DFT results

At the r2SCAN with HSE06 band edges level, the Cl_O defect in Ca4Ta2O9 in No. 14 (4e Wyckoff site, (x, y, z) = (0.17, 0.17, 0.55)) (remark: further charges may be stable) shows a luminescence band width at 300 K for capture of a hole by the defect with charge 0 of 0.68 eV. According to r2SCAN with HSE06 band edges, Ta vacancy in AlTaO4 in I41md (remark: further charges may be stable) has a luminescence band width at 300 K for capture of a hole by the defect with charge -4 of 0.65 eV. According to r2SCAN with HSE06 band edges, the C_N defect in ordered ZnGe0.5Si0.5N2 in No. 4 (Wyckoff position 2a (0.44, 0.87, 0.39)) has an emission FWHM at 300 K for electron capture in charge state 0 of 0.48 eV. According to r2SCAN with HSE06 band edges, the Lu_i defect in fergusonite LuNbO4 has a luminescence band width at 300 K for capture of a hole by the defect with charge +2 of 0.47 eV. At the r2SCAN with HSE06 band edges level, the N_O defect in Y6SeO12 in No. 148 (Wyckoff position 18f (0.04, 0.18, 0.89)) shows a luminescence band width at 300 K for capture of a hole by the defect with charge -1 of 0.62 eV. At the HSE06 level, the W_i defect in baddeleyite (ZrO2) (remark: further charges may be stable) shows an emission FWHM at 300 K for electron capture in charge state +4 of 0.71 eV. According to r2SCAN with HSE06 band edges, interstitial H in TiO2-II in Pbcn (remark: further charges may be stable) has a luminescence band width at 300 K for capture of a hole by the defect with charge 0 of 0.58 eV. At the r2SCAN with HSE06 band edges level, the Zr_Tm defect in Tm4O4(BO3)Cl in No. 14 (4e Wyckoff site, (x, y, z) = (0.07, 0.62, 0.41)) shows a luminescence band width at 300 K for capture of a hole by the defect with charge 0 of 0.69 eV. According to r2SCAN+rVV10 with HSE06 band edges, Te vacancy in Mg2TeSe in P3m1 (remark: further charges may be stable) has an emission FWHM at 300 K for electron capture in charge state +1 of 0.51 eV. According to r2SCAN with HSE06 band edges, the Mg_i defect in Mg4P6N12S in No. 217 (remark: further charges may be stable) has a luminescence band width at 300 K for capture of a hole by the defect with charge +1 of 0.71 eV. At the r2SCAN with HSE06 band edges level, the O_i defect in Ca2Hf7O16 in No. 148 shows an emission FWHM at 300 K for electron capture in charge state +1 of 0.80 eV. At the r2SCAN with HSE06 band edges level, the V_O defect in langasite-type Ca3Al3NbSi2O14 (crystallographic site 2d, x/a = 1/3, y/b = 2/3, z/c = 0.78) (remark: further charges may be stable) shows a luminescence band width at 300 K for capture of a hole by the defect with charge 0 of 0.83 eV. At the r2SCAN with HSE06 band edges level, the O_F defect in Ba2BN2F in No. 62 (remark: further charges may be stable) shows an emission FWHM at 300 K for electron capture in charge state 0 of 0.45 eV. At the r2SCAN with HSE06 band edges level, B vacancy in Ca3SbBO3 in P63/mmc (remark: further charges may be stable) shows an emission FWHM at 300 K for electron capture in charge state -2 of 0.53 eV. According to r2SCAN with HSE06 band edges, the Na_Pr defect in NaPr(SeO4)2 in No. 2 (remark: further charges may be stable) has an emission FWHM at 300 K for electron capture in charge state -1 of 0.76 eV. At the r2SCAN with HSE06 band edges level, the C_O defect in KNa2O(OH) in No. 107 (Wyckoff position 2a (0, 0, 0.36)) shows a luminescence band width at 300 K for capture of a hole by the defect with charge -1 of 0.62 eV. According to r2SCAN+rVV10 with HSE06 band edges, the Ba_Y defect in Ba2YAlSe5 in No. 2 has an emission FWHM at 300 K for electron capture in charge state 0 of 0.44 eV. According to r2SCAN with HSE06 band edges, the Ni_Cd defect in CdBeSe2 in No. 33 (remark: further charges may be stable) has a luminescence band width at 300 K for capture of a hole by the defect with charge -1 of 0.26 eV. According to r2SCAN with HSE06 band edges, the V_Zn defect in ordered Mg0.25Zn0.75O in No. 31 (Wyckoff position 2a (0, 0.83, 0.5)) has an emission FWHM at 300 K for electron capture in charge state -1 of 0.51 eV. According to r2SCAN with HSE06 band edges, Co on Li's site in Li3BN2 in P21/c (site 4e at 0.24 0.21 0.31) has a luminescence band width at 300 K for capture of a hole by the defect with charge 0 of 0.71 eV. At the r2SCAN with HSE06 band edges level, the Co_Ti defect in tetragonal PbTiO3 in No. 99 shows a luminescence band width at 300 K for capture of a hole by the defect with charge -2 of 0.59 eV. According to r2SCAN with HSE06 band edges, the V_Y defect in orthorhombic YAlO3 has an emission FWHM at 300 K for electron capture in charge state -2 of 0.73 eV. According to r2SCAN+rVV10 with HSE06 band edges, the Ni_Mg defect in BaCaMgSbP in No. 36 has a luminescence band width at 300 K for capture of a hole by the defect with charge -1 of 0.23 eV. According to r2SCAN with HSE06 band edges, Sr vacancy in Sr3O(CO4) in I4/mcm (site 8h at 0.18 0.68 0) (remark: further charges may be stable) has an emission FWHM at 300 K for electron capture in charge state -1 of 0.60 eV. At the r2SCAN with HSE06 band edges level, Zn on Ga's site in defect chalcopyrite ZnGa2Se4 in I-4 (site 2b at 0 0 0.5) (remark: further charges may be stable) shows an emission FWHM at 300 K for electron capture in charge state 0 of 0.33 eV. At the r2SCAN with HSE06 band edges level, the Tm_Li defect in ordered LiTa0.5Nb0.5O3 in No. 146 (Wyckoff position 3a (0, 0, 0)) (remark: further charges may be stable) shows a luminescence band width at 300 K for capture of a hole by the defect with charge +1 of 0.67 eV. At the r2SCAN with HSE06 band edges level, the Li_Zn defect in trirutile ZnSb2O6 (remark: further charges may be stable) shows an emission FWHM at 300 K for electron capture in charge state 0 of 0.61 eV. At the r2SCAN with HSE06 band edges level, the Zn_Sr defect in SrZn2(AsO4)2 in No. 14 shows an emission FWHM at 300 K for electron capture in charge state +1 of 0.71 eV. According to r2SCAN with HSE06 band edges, Ca vacancy in Ca2GeO4 in Pnma (site 4a at 0 0 0) (remark: further charges may be stable) has an emission FWHM at 300 K for electron capture in charge state -1 of 0.68 eV. According to r2SCAN with HSE06 band edges, the V_O defect in Pr4Ga2O9 in No. 14 (4e Wyckoff site, (x, y, z) = (0.42, 0.0, 0.11)) (remark: further charges may be stable) has a luminescence band width at 300 K for capture of a hole by the defect with charge +1 of 0.58 eV. According to r2SCAN with HSE06 band edges, Zr on Sc's site in cubic Sc2O3 in Ia-3 (site 8a at 0 0 0) has a luminescence band width at 300 K for capture of a hole by the defect with charge 0 of 0.63 eV. At the r2SCAN with HSE06 band edges level, the Al_i defect in alpha-Al2O3 in No. 167 (remark: further charges may be stable) shows a luminescence band width at 300 K for capture of a hole by the defect with charge +1 of 1.00 eV.